Task: estimate the HISS+SOC result for L12 TaCo3 in Pm-3m (+2.4% biaxial strain in the (111) plane).
Answer: theoretical energy band gap 0.00 eV